- cesium lithium uranium telluride (Cs2Li2UTe4) (C2/m, monoclinic): r²SCAN+rVV10 mean electron mass 6.10 electron masses
- Ba2ScO3F (P4/nmm), -0.8% uniaxial strain along [001]: DFT-HSE06 lowest optical phonon at the zone centre (negative if imaginary) 46.62 cm⁻¹